{"formula": "BaTiP2S8", "sg": "P-3", "xc": "GGA-PBEsol", "ΔH_f [eV per atom]": -0.9}